Computed values

According to PET-OMAD-S (machine-learned potential), CaIn2Ge2 (P-3m1) has a formation energy per atom of -0.30 eV atom⁻¹. At the PBEsol level, ordered Mg0.75Zn0.25Se (Cmmm) shows a formation energy per atom of -1.03 eV atom⁻¹. According to r2SCAN+U, CsRb2CoO4(O2) (Ibam) has a formation energy per atom of -1.06 eV atom⁻¹. At the r2SCAN level, Ba3Ir2O7 (I4/mmm) shows a formation energy per atom of -1.97 eV atom⁻¹. According to r2SCAN, V2FeCoP2 (Pmc2_1) has a formation energy per atom of -0.77 eV atom⁻¹. At the r2SCAN level, BaCu2S2 (P-3m1) shows a formation energy per atom of -1.04 eV atom⁻¹.